Calculated properties

We ran r2SCAN on ordered Mg2.5Zn0.5N2 [Pmmn] and found that its rms vibrational amplitude of magnesium along a single axis at T = 298 K is 0.078 Å, its rms vibrational amplitude of zinc along a single axis at T = 298 K is 0.078 Å and its rms vibrational amplitude of nitrogen along a single axis at T = 298 K is 0.073 Å. We ran r2SCAN on Cd2Fe3Si (cadmium iron silicide) [R-3m] (+0.8% (0001) biaxial strain) and found that its volume per atom is 15 Å³ per atom. We ran r2SCAN+rVV10 on Ag3SnTe4 [I-42m] and found that its formation energy from the elements is -0.1 eV atom⁻¹. When CaHfRh intermetallic [P4/nmm] is calculated with r2SCAN, the formation energy from the elements is -0.5 eV atom⁻¹. We ran r2SCAN on CaOsSi (calcium osmium silicide) [P4/nmm] and found that its N(EF) including spin-orbit coupling is 0.35 per eV per atom and its E_coh with spin-orbit coupling is 5.36 eV atom⁻¹. When BaMnO2 (barium manganese oxide) [Imma] is calculated with a test of r2SCAN's magnetic order (no splitting calculated) (remark: not an altermagnet), the average altermagnetic spin splitting (HSE06) is 0.000 eV. When neutral Vac_O in perovskite GdVO3 (8d site (0.19, 0.55, 0.7), O-rich conditions) is calculated with r2SCAN+U, the change in net magnetic moment is -2 μ_B. We ran r2SCAN+U on Li6CrCl8 (lithium chromium chloride) [I4/mmm] and found that its Cr 3d orbital occupancy per atom is 4.6, its centroid of the occupied Cr 3d PDOS (E_VBM = 0) is -2.32 eV, its Cl 3p orbital occupancy per atom is 5.7 and its centroid of the occupied Cl 3p PDOS (E_VBM = 0) is -4.18 eV. When TiNb2Ga3 intermetallic [Cmmm] (constrained to the TiV2Ga3 lattice) is calculated with PBEsol, the Debye temperature from elastic constants is 414.0 K. We ran r2SCAN on Fe4GaGe3 [R3] and found that its Ge 4s orbital occupancy per atom is 1.4, its normalized first moment of the occupied Ge 4s projected density of states about EF is -9.37 eV, its Ge 4p orbital occupancy per atom is 2.9 and its normalized first moment of the occupied Ge 4p projected density of states about EF is -4.53 eV. We ran PBEsol on Ca2Mn4PbGe3 [Amm2] and found that its lowest zone-center optical phonon frequency (negative if imaginary) is 63.65 cm^-1. We ran r2SCAN on Pb3Si2C3 [Fmm2] and found that its volume per atom is 20 Å³ per atom. We ran r2SCAN on Hf2Rh5Al [Pbam] and found that its unscreened Drude plasma energy is 3.21 eV, its minimum unscreened plasma energy over polarizations is 2.51 eV, its energy of the lowest-lying plasmon is 14.54 eV, its percentage of solar radiation absorbed by an opaque slab is 47 %, its visible transmittance T_vis at a film thickness of 10 nm is 18 % and its width of the hyperbolic frequency range is 0.00 eV. When CaMg3(CO3)4 [R32] (temp. 600 K) is calculated with r2SCAN, the phonon frequency below which 90% of the heat is carried for a grain size of 100 nm is 329 cm^-1. When the 4H-SiC/a-Nd0.6Sc0.4O1.5 interface is calculated with r2SCAN with hybrid band edges (remark: a learned potential made the glass; 4f levels left out), the valence band discontinuity (barrier for holes from 4H-SiC into Nd0.6Sc0.4O1.5) is 2.09 eV. We ran r2SCAN with spin–orbit coupling on n-type conduction in cementite-type Pd3Si (remark: The undoped crystal's own electrons and holes change the coefficient by 10 μV/K or more up to 10²¹ per cm³ at 300 K, up to 10²¹ at 600 K and up to 10²¹ at 900 K, and the second set's often at heavier doping and lower temperature too. Those values, of which some even have their sign reversed, hang on the overlap, and on giving electrons and holes the same relaxation time) and found that its Seebeck coefficient S at T = 600 K and doping concentration 1e+18 cm⁻³ is -1 μV/K, its Seebeck coefficient S at T = 600 K and doping concentration 1e+19 cm⁻³ is -1 μV/K, its Seebeck coefficient S at T = 600 K and doping concentration 1e+20 cm⁻³ is -2 μV/K and its Seebeck coefficient S at T = 600 K and doping concentration 1e+21 cm⁻³ is -6 μV/K. We ran r2SCAN on Ba(BF4)F [Pmn21] (remark: has imaginary modes; without LO-TO splitting) and found that its highest-frequency Γ mode without LO–TO splitting is 1167 cm^-1. When InSAt [P21/c] is calculated with r2SCAN+rVV10, the ΔE_hull is 27 meV per atom, the crystallographic density Dx is 5.82 g cm⁻³ and the E_form (SOC) is -0.549 eV atom⁻¹. When Mn2RuC6N6 [P-31m] is calculated with MACE-MPA-0 (machine-learned potential) (remark: not the ground state), the lowest zone-center optical phonon frequency (negative if imaginary) is 125.2 cm^-1. We ran r2SCAN on Ni3AgCuIn3 intermetallic [Pmm2] (constrained to the Ni3AgCuAl3 lattice) and found that its mean NN distance is 2.435 Å and its ⟨d⟩ from the In site to its 12 NNs is 2.669 Å. When C14H20N4S [P21] is calculated with r2SCAN+rVV10, the electron effective mass m* is 9.60 m_0. We ran r2SCAN+U on V2SiO4 [Imma] and found that its formation energy from the elements is -2.6 eV atom⁻¹. When MgAl2O4 spinel [Fd-3m] is calculated with PBEsol, the median of the energy distribution of optical transitions is 12.48 eV. When Sr2YSbO6 [Fm-3m] is calculated with r2SCAN, the ⟨q_Bader⟩(Sr) is 1.65 e, the ⟨q_Bader⟩(Y) is 2.21 e, the ⟨q_Bader⟩(Sb) is 3.10 e and the ⟨q_Bader⟩(O) is -1.43 e. We ran r2SCAN and r2SCAN+rVV10 on ordered Ba0.5Sr0.5Se0.5S0.5 [R3m] and found that its max. EO coefficient rij is 0.18 pm/V, its largest product of the cubed refractive index and the Pockels coefficient is 1.81 pm/V and its maximum n³r/ε with ε along the applied field is 0.16 pm/V. When CaYCu2Ga intermetallic [Imm2] is calculated with PBEsol, the Debye temperature from elastic constants is 301.1 K. When Li2Ba2UN4 (lithium barium uranium nitride) [C2/m] is calculated with r2SCAN, the electron effective mass along [010] is 2.2 m_0, the me* at 3° from the ab-plane normal is 2.9 m_0 and the effective electron mass at 3° to the a direction is 7.0 m_0. We ran HSE06 on CoMn2TiO6 (cobalt manganese titanium oxide) [R3] (remark: doubtful) and found that its reciprocal of the direction-averaged inverse hole effective mass is 4.628 m_0. We ran r2SCAN+rVV10 on LaBr2Cl [P21/m] and found that its stiffness matrix element C44 is 27.3 GPa, its stiffness matrix element C55 is 14.1 GPa, its stiffness matrix element C66 is 26.7 GPa, its stiffness matrix element C15 is 1.8 GPa, its stiffness matrix element C25 is 2.0 GPa and its stiffness matrix element C35 is 2.0 GPa. We ran r2SCAN on TiRuTe (titanium ruthenium telluride) [F-43m] and found that its K/G is 2.67, its longitudinal speed of sound is 5.42 km/s, its shear-wave speed cs is 2.71 km/s, its mean sound velocity vm is 3.04 km/s, its ΘD is 340 K and its minimum phonon thermal conductivity is 0.85 W/(m·K). We ran r2SCAN on Mg3V2O8 [Cmce] and found that its depth of the electron polaron state below the conduction band minimum is 1.73 eV, its electron self-trapping energy is 0.79 eV and its self-trapping energy EST of an electron polaron on a metal or metalloid atom is 0.79 eV. When Sr6AlIr2O12 (strontium aluminum iridium oxide) [C2/m] (temp. 300 K) is calculated with r2SCAN, the median MFP of heat-carrying phonons is 39 nm, the median group velocity of heat-carrying phonons is 3.1 km/s and the median phonon lifetime (heat-carrying modes) is 11 ps.